Computed values

| Crystal | Space group | Method | Result |
|---|---|---|---|
| trigonal NiCuAl | P3m1 | PET-OMAD-S (machine-learned potential) | entropy at 298.15 K 86.13 J/(mol K) |
| orthorhombic LiPdCu4 | Cmmm | a learned potential, harmonic, at constant volume, on a structure that the potential relaxed and DFT didn't | harmonic phonon heat capacity at 298 K calculated with a machine-learned potential 136.8 J/(mol K) |